With r2SCAN with HSE06 band edges, we obtain for GdB2 on GaN(0001) (remark: this method failed its lab check; 4f levels left out) a Schottky barrier height for electrons of 1.24 eV and a Schottky barrier height for holes of 1.91 eV.
Calculations on interstitial O in La2Zr2O7 (space group C2/m) with r2SCAN with HSE06 band edges (remark: further charges may be stable) yield a 0–0 transition energy for electron capture starting from charge state 0 of 2.95 eV.